r²SCAN predicts that an As$_\text{Ga}$ center in Ga$_{40}$O$_{60}$ glass (site-averaged, E$_F$ at VBM, chemical potentials referenced to black As and α-Ga) (remark: the same calculation in HSE06 failed its lab check; a learned potential made the glass) has a formation energy (charge +2) of -0.20 eV, a formation energy (charge +1) of 1.75 eV, a formation energy (charge 0) of 2.80 eV and a formation energy (charge -1) of 6.53 eV.
r²SCAN predicts that Sn replacing In (SnIn) in glassy InGaZnO4 (mean over sites, Fermi level at the valence band's top, against grey Sn and tetragonal In) (remark: the same calculation in HSE06 failed its lab check; a learned potential made the glass) has a formation energy (charge +1) of -1.22 eV and a formation energy (charge -1) of 3.07 eV.
HSE06 gives interstitial Cl in amorphous In2O3 (mean over sites, Fermi level at the valence band's top, against Cl2 molecules) (remark: this method failed its lab check; a learned potential made the glass) a formation energy (charge +1) of 0.09 eV, a formation energy (charge 0) of 1.86 eV and a formation energy (charge -1) of 2.93 eV.
r²SCAN predicts that a S$_\text{Zr}$ center in Zr$_{33.33}$O$_{66.67}$ glass (mean over sites, Fermi level at the valence band's top, against orthorhombic S8 and ω-Zr) (remark: the same calculation in HSE06 failed its lab check; a learned potential made the glass) has a formation energy (charge +2) of 5.12 eV, a formation energy (charge +1) of 8.10 eV, a formation energy (charge 0) of 8.63 eV and a formation energy (charge -1) of 11.68 eV.
r²SCAN gives a F$_\text{i}$ center in Al$_{42.86}$O$_{42.86}$N$_{14.29}$ glass (average over sites, Fermi level at the valence band maximum, referenced to the F$_2$ molecule) (remark: the same calculation in HSE06 failed its lab check in oxides; a learned potential made the glass) a formation energy (charge 0) of -2.30 eV and a formation energy (charge -1) of -1.49 eV.
r²SCAN predicts that a S$_\text{N}$ center in Si$_{42.86}$N$_{57.14}$ glass (site-averaged, E$_F$ at the VBM, relative to orthorhombic S$_8$ and N$_2$ molecules) (remark: the same calculation in HSE06 failed its lab check in oxides; a learned potential made the glass; a lower structure may be missing) has a formation energy (charge +2) of 2.03 eV, a formation energy (charge +1) of 1.69 eV, a formation energy (charge 0) of 3.54 eV and a formation energy (charge -1) of 5.87 eV.
HSE06 predicts that a F$_\text{i}$ center in Al$_{50}$N$_{50}$ glass (average over sites, Fermi level at the valence band maximum, referenced to the F$_2$ molecule) (remark: this method failed its lab check in oxides; a learned potential made the glass; the carrier often lies away from the defect) has a formation energy (charge 0) of -2.68 eV.
r²SCAN gives a Mg$_\text{Al}$ center in Al$_{40}$O$_{60}$ glass (site-averaged, E$_F$ at VBM, referenced to hcp Mg and fcc Al) (remark: the same calculation in HSE06 failed its lab check; a learned potential made the glass) a formation energy (charge 0) of 3.22 eV and a formation energy (charge -1) of 3.45 eV.